Computed values

Compound, Space group, Case, Method, Heat-carrier mean free path (median) [nm], Median heat-carrier speed [km/s], Median relaxation time τ of the heat carriers [ps]
Li2ZnGeS4, #7, at 300 K, r²SCAN, 110, 2.5, 39
MnPt, #123, at 300 K, r²SCAN, 31, 2.2, 14